Calculated properties

Formula  Symmetry  System  Functional  Remark  Result
K3Er(SO4)3  Pc  -  r2SCAN  -  electron effective mass 0.67 electron masses
Cd2ZnSe3  Imm2  Zn vacancy (VZn)  HSE06  further charges may be stable  transition level above valence band (+2/0) 0.44 eV; transition level below conduction band (+2/0) 1.27 eV
Sr2CoRhO6  C2/m  at 300 K  r2SCAN+U  -  frequency below which heat is carried (50%) 88 cm-1; frequency below which heat is carried (90%) 319 cm-1
K3Mg2HgF9  P-3m1  -  HSE06  -  calculated least direct gap 5.62 eV; calculated band gap with spin-orbit coupling 5.43 eV; calculated least direct gap with spin-orbit coupling 5.49 eV
Fddd TiSi2(001) on Pnma Pd3B(010)  -  -  r2SCAN+rVV10  -  work of separation 3.54 J/m²; shortest distance across 2.36 Å; contact potential -0.75 eV
Nb5Fe4P4  I4/m  -  r2SCAN  -  mean Bader charge (Nb) 1.00 e; mean Bader charge (Fe) 0.19 e; mean Bader charge (P) -1.44 e
V6SiAs  Pm-3  -  r2SCAN  -  magnetic moment 0.0 μB per atom
2H-WS2  P63/mmc  O–Ta complex (OS–TaW)  r2SCAN  -  lowest energy found relative to the nearest pair (charge -1, 3.96 Å apart) 0.19 eV; lowest energy found relative to the nearest pair (charge -1, 4.6 Å apart) 0.24 eV; lowest energy found relative to the nearest pair (charge -1, 5.06 Å apart) 0.19 eV